| formula | symmetry | method | remark | result |
|---|---|---|---|---|
| TaSn2 | I4/mcm | PET-OMat-S (machine-learned potential) | - | unit cell volume 274.3 Å³; number of formula units Z 4 |
| Sc3V15C13 | P2/m | r2SCAN | - | unit cell volume 662.2 Å³; number of atoms in the cell 62; volume per atom 10.68 Å³ |
| YH2F | P4/mmm | PET-MAD-S 1.6 (machine-learned potential) | - | unit cell volume (Z = 1) 78.53 Å³ |
| Pb3Sn2Se4S | Cm | PBEsol | - | unit cell volume (20 atoms) 540.0 Å³ |
| Zr25Te48 | P3 | r2SCAN | - | unit cell volume 2329 Å³; number of atoms in the cell 73 |
| Mg2Sc3TiC2Sn2 | Fmmm | HSE06 | - | unit cell volume (40 atoms) 692.5 Å³ |
| Si2Te3 | P-31m | r2SCAN+rVV10 | - | unit cell volume 282.9 Å³; number of formula units Z 2; volume per atom 28.29 Å³ |
| Ca2Ir3As4 | P4mm | MACE-MPA-0 (machine-learned potential) | - | unit cell volume 175.0 Å³; number of formula units Z 1 |
| Cu5FeS4 | P-42m | r2SCAN | - | unit cell volume (10 atoms) 158.4 Å³ |
| Cs3RbN6Br2 | P4 | LDA | - | unit cell volume 290.7 Å³; number of formula units Z 1; volume per atom 24.23 Å³ |
| Ca3Mg7Pt4 | C2/m | r2SCAN | - | unit cell volume 598.4 Å³; number of atoms in the cell 28 |
| ScCu5 | F-43m | PET-OMat-S (machine-learned potential) | - | unit cell volume 324.2 Å³; number of atoms in the cell 24; volume per atom 13.51 Å³ |
| PtSnSb2 | Immm | r2SCAN+rVV10 | - | unit cell volume (Z = 8) 830.4 Å³; volume per atom 25.95 Å³ |
| AuAlO2 | I41/a | r2SCAN+rVV10 | - | unit cell volume (32 atoms) 427.2 Å³ |
| Ti2TaNi | P4/mmm | PBEsol | doubtful: it relaxed to a cell whose proportions differ from the given one's by over 8% | unit cell volume (4 atoms) 60.26 Å³ |
| CaPd2Ga3 | P6/mmm | HSE12+SOC | - | unit cell volume (Z = 1) 107.2 Å³ |
| MnFe | Cm | r2SCAN | - | unit cell volume (Z = 6) 152.0 Å³ |
| zinc-blende GeSi | - | HSE06+D3 | - | unit cell volume 165.8 Å³; number of formula units Z 4 |
| AgTiVO5 | P-1 | r2SCAN | - | unit cell volume (Z = 4) 389.1 Å³ |
| tetragonal barium tungsten oxide | - | r2SCAN+rVV10 | - | unit cell volume 396.5 Å³; number of atoms in the cell 24 |
| Mg4TaNbN6 | C2 | PBEsol | - | unit cell volume 292.7 Å³; number of formula units Z 2 |
| Ga4NAs3 | P3m1 | r2SCAN | - | unit cell volume (8 atoms) 158.7 Å³ |
| SrCoO2 | P4/nmm | r2SCAN | - | unit cell volume 123.5 Å³; number of formula units Z 2 |
| GST-124 (GeSb2Te4) | R3m | vdW-DF-cx | - | unit cell volume (hexagonal axes, Z = 3) 636.5 Å³ |